DFT results

TlAg2MoCl6 (R-3) was studied in r²SCAN+U+rVV10 shifted to the HSE06 gap, where its ordinary-ray index of refraction at a wavelength of 589 nm equals 2.03 and its c-axis refractive index at 589 nm equals 2.04.

Within r²SCAN+rVV10, FrSrSb (P4/nmm, tetragonal) is found to have a main component Vzz of the EFG tensor at Sb of 3.99 ×10²¹ V/m², an asymmetry parameter of the electric field gradient at Sb of 0.00, a Sb quadrupolar coupling constant CQ (absolute value) of 52.4 MHz and a highest NQR transition frequency for Sb of 15.7 MHz.

Within DFT (r2SCAN), KMoO₂(PO₄) (Fddd, orthorhombic) is found to have a frequency of the most intense IR-active phonon of 894 1/cm, a band strength A of the most intense IR absorption of 1613 km/mol, a ΣI_IR of 7801 km/mol and a maximum polar LO phonon wavenumber of 1202 1/cm.

Within r²SCAN+rVV10 with HSE06 band edges, V_S in WS₂ (tungsten disulfide) (P6̄m2, hexagonal) (site 2g at 0 0 0.4, in the growth that favours it most) (remark: further charges may be stable) is found to have an E_form (EF at midgap) of 1.92 eV.

Within hybrid DFT (HSE06), Ca₂TeF₂ (P3̄m1, trigonal) is found to have a bulk modulus B of 50 GPa.

K2Ag3Br8 (C2/m) was studied in r²SCAN+rVV10, where its average QTAIM charge of K equals 0.86 e, its average QTAIM charge of Ag equals 0.65 e and its average QTAIM charge of Br equals -0.46 e.

Within DFT (r2SCAN), the (40-1) surface of NiV2S4 (C2/m) (ending in S over V) is found to have a directionally averaged tensile surface stress of 2.1 N/m.

BaZn (Pm3̄m, cubic) was studied in DFT (r2SCAN), where its absorptive part of the interband relative permittivity at 0.5 eV equals 25, its absorptive part of the interband relative permittivity at 0.75 eV equals 24, its absorptive part of the interband relative permittivity at 1 eV equals 26, its absorptive part of the interband relative permittivity at 1.25 eV equals 17, its absorptive part of the interband relative permittivity at 1.5 eV equals 10 and its absorptive part of the interband relative permittivity at 2 eV equals 14.

La₂Co₇ (R3̄m, rhombohedral) was studied in DFT (r2SCAN), where its La 5d PDOS at EF (states/eV/La atom) equals 0.35, its La 4f PDOS at EF (states/eV/La atom) equals 0.097 and its Co 3d PDOS at EF (states/eV/Co atom) equals 0.91.

Within DFT (r2SCAN), LaNiCuIn₅ (Imm2, orthorhombic) is found to have a calculated electronic band gap of 0.00 eV.

MgCdS₂ (R3m, rhombohedral) was studied in DFT (r2SCAN), where its a equals 4.080 Å, its lattice parameter c equals 19.96 Å, its theoretical density equals 3.476 g cm⁻³, its mean nearest-neighbor separation equals 2.471 Å, its smallest first-neighbour distance of sulfur equals 2.442 Å and its longest S–X distance (X = first-shell neighbor) equals 2.546 Å.

C₂₀H₁₅N₃O (P1̄, triclinic) was studied in r²SCAN+rVV10 shifted to the HSE06 gap, where its RI (long-wavelength limit) equals 1.85, its electronic dielectric constant equals 3.40, its real refractive index (589 nm) equals 1.91, its long-wavelength birefringence equals 0.300, its 589 nm birefringence equals 0.357 and its Abbe number (νd) equals 16.

CaCuNiF6 (P42nm) was studied in r²SCAN+U, where its average QTAIM charge of Ca equals 1.69 e, its average QTAIM charge of Cu equals 1.47 e, its average QTAIM charge of Ni equals 1.51 e and its average QTAIM charge of F equals -0.78 e.

N_As in TaRuAs (F4̄3m, cubic) was studied in r²SCAN with HSE06 band edges (remark: further charges may be stable), where its ZPL energy for hole capture by the -1 charge state equals 0.74 eV, its reorganisation energy λ for hole capture by a centre of charge -1 equals 0.24 eV, its ⟨ħω⟩ (h⁺ capture, initial q = -1) equals 16 meV, its lower bound to the Huang-Rhys S factor for hole capture at a centre in charge state -1 equals 14.8, its classical barrier for nonradiative hole capture in charge state -1 equals 0.27 eV and its free-to-bound emission peak (radiative hole capture, initial q = -1) equals 0.51 eV.

Within DFT (r2SCAN), NaCoVSe₃ (P2₁/m, monoclinic) is found to have a Co quadrupolar coupling constant CQ (absolute value) of 35.8 MHz, a highest NQR transition frequency for Co of 7.07 MHz, a main component Vzz of the EFG tensor at V of -5.43 ×10²¹ V/m², an asymmetry parameter of the electric field gradient at V of 0.50, a V quadrupolar coupling constant CQ (absolute value) of 6.82 MHz and a highest NQR transition frequency for V of 1.42 MHz.

Cr3NiAs4 (P2/m) was studied in DFT (r2SCAN), where its product of resistivity and electron mean free path along the least favourable axis equals 29.7 ×10⁻¹⁶ Ω m² and its transport spin polarization equals 26 %.

Within r²SCAN+rVV10, Ge₅AsTe₄ (I4/mmm, tetragonal) is found to have a formation energy from the elements of 0.05 eV atom⁻¹.

The Zn_In-Si_In complex in c-indium(III) oxide was studied in hybrid DFT (HSE06), where its association energy for Fermi energy at mid-gap (positive = bound) equals 0.60 eV, its association energy for Fermi energy at the conduction band edge (positive = bound) equals 0.60 eV and its association energy for neutral defects (positive = bound) equals 2.39 eV.

a-Ge₁₉As₁₀Te₇₁ was studied in r²SCAN+rVV10 (remark: a learned potential made the glass), where its density (d) equals 5.380 g cm⁻³, its tensile modulus equals 20.103 GPa, its average coordination number Z equals 2.563, its average nearest-neighbor bond length equals 2.680 Å and its per-atom formation energy equals 0.078 eV atom⁻¹.

Ag₂O₃ (silver(III) oxide) (Fdd2, orthorhombic) was studied in DFT (r2SCAN), where its average on-site IFC (Ag) equals 356 N/m and its average on-site IFC (O) equals 198 N/m.

Within r²SCAN with HSE06's shift, a-Si₀.₅₄Mg₀.₃B₀.₁₆O₀.₇₄₄N₀.₅₈₄ (remark: a learned potential made the glass) is found to have a calculated Tauc bandgap Eg of 5.09 eV and an optical constant n at 633 nm of 1.741.

Within r²SCAN+rVV10 with HSE06 band edges, a tetragonal Ta₂Ni (101) contact to orthorhombic CaH₂ (011) (remark: this method failed a lab check: a barrier's change between two metals on one substrate) is found to have a φBn of 0.84 eV and a φBp of 3.29 eV.

Within r²SCAN+rVV10, amorphous 68.4TiO₂·31.6La₂O₃ (remark: a learned potential made the glass) is found to have a density (d) of 5.236 g cm⁻³, a tensile modulus of 88.352 GPa, a mean coordination of the cations of 6.391, an average nearest-neighbor bond length of 2.256 Å and a per-atom formation energy of -3.589 eV atom⁻¹.

C₁₀H₁₄N₂NiO₆ (P2₁, monoclinic) was studied in r²SCAN+rVV10, where its bulk modulus B equals 22 GPa.